Ti4CuAlN2 (P-6m2) by r2SCAN => λ at the reflectance dip 630 nm, reflectance at the local minimum of the reflection spectrum 46 %